{"formula": "SnZnCa", "sg": "P63mc", "xc": "r2SCAN+rVV10", "volume of the unit cell (6 atoms) [Å³]": 139.3}